First-principles data

- ZrAu2 (I4/mmm, No. 139): r2SCAN+SOC volume of the conventional unit cell 111.8 Å³, number of formula units Z 2
- CuV2O6 (Pbam): HSE06 volume of the conventional unit cell 261.2 Å³, number of formula units Z 2
- CdZn2(BO3)2 (P1, No. 1): r2SCAN unit cell volume 244.6 Å³, number of formula units Z 2
- TaWMo (Amm2, No. 38): EAM (force field) unit-cell volume 197.0 Å³, number of formula units Z 4
- trigonal LN: r2SCAN cell volume (hexagonal axes, 30 atoms) 317.4 Å³, volume per atom 10.58 Å³
- RbCuVN2 (P-4m2, No. 115): PBEsol volume of the conventional unit cell (Z = 1) 78.51 Å³
- TiN (titanium mononitride) (P6_3/mmc, No. 194): r2SCAN cell volume V (4 atoms) 38.09 Å³, volume per atom 9.524 Å³
- Zr6MoSn (Pm-3, No. 200): HSE06 unit cell volume 172.4 Å³, number of formula units Z 1, volume per atom 21.55 Å³
- Ca2ZnTe3 (P6322): HSE06 unit-cell volume (12 atoms) 360.0 Å³
- Nb2Cu (P4/nmm, No. 129): r2SCAN unit-cell volume (Z = 2) 96.40 Å³, volume per atom 16.07 Å³
- BaGe5 (Imma, No. 74): r2SCAN unit cell volume (Z = 4) 571.9 Å³
- RbAuS (Cmcm, No. 63): HSE06 volume of the conventional unit cell (12 atoms) 379.3 Å³
- CaSeO4 (I41/a): LDA volume of the conventional unit cell (Z = 4) 282.8 Å³, volume per atom 11.78 Å³
- tetragonal Rb2KScF6: PBE unit cell volume (Z = 2) 383.0 Å³
- IrRh2Co4 (Imm2, No. 44): r2SCAN (remark: doubtful) cell volume V 174.1 Å³, number of formula units Z 2, volume per atom 12.44 Å³
- GdAg2 (I4/mmm): PBEsol cell volume (Z = 2) 125.9 Å³
- Fe5Pt4 (C2/m, No. 12): r2SCAN unit cell volume (18 atoms) 248.6 Å³, volume per atom 13.81 Å³
- ordered BaZr0.5Hf0.5O3 (Fm-3m, No. 225): MACE-MPA-0 (machine-learned potential) volume of the unit cell 605.6 Å³, number of atoms in the cell 40, volume per atom 15.14 Å³
- MnFe3Zn2Al2 (Fmmm): PET-OMat-S (machine-learned potential) (remark: doubtful: it relaxed to a cell whose proportions differ from the given one's by over 8%) conventional cell volume 409.3 Å³, number of atoms in the cell 32
- In4GaAs5 (I-4, No. 82): PET-OMat-S (machine-learned potential) unit cell volume 567.7 Å³, number of formula units Z 2
- NiCu4Ag2In2 (C2/m, No. 12): SOGGA conventional cell volume 256.7 Å³, number of formula units Z 2
- ZnO (zinc(II) oxide) (P4/mmm, No. 123): rev-vdW-DF2 volume of the unit cell 28.86 Å³, number of formula units Z 1, volume per atom 14.43 Å³
- LiCaBi (Pnma, No. 62): PBEsol unit-cell volume 302.9 Å³, number of atoms in the cell 12, volume per atom 25.24 Å³
- Pb3Lu2Te2O12 (P1): PBE unit cell volume (19 atoms) 281.6 Å³, volume per atom 14.82 Å³
- SnC (Pnnm): PBEsol cell volume (8 atoms) 129.0 Å³
- NaHgAs (Cmcm, No. 63): r2SCAN+rVV10 conventional cell volume 309.0 Å³, number of atoms in the cell 12
- Ca2PdIn (P4/mmm, No. 123): PBEsol cell volume V (4 atoms) 95.86 Å³
- CsScCdI6 (P312, No. 149): PBEsol unit cell volume 419.6 Å³, number of atoms in the cell 9
- La2Pd4Zn5 (Fmmm, No. 69): r2SCAN unit cell volume (44 atoms) 832.9 Å³
- LuScN2 (Cmmm, No. 65): PBEsol cell volume 290.0 Å³, number of formula units Z 6
- ZrPtNi3Pd (Cc): EAM (force field) cell volume 331.5 Å³, number of formula units Z 4
- CsRb2Au3 (P4/mmm, No. 123): PET-OMat-S (machine-learned potential) volume of the unit cell (6 atoms) 231.0 Å³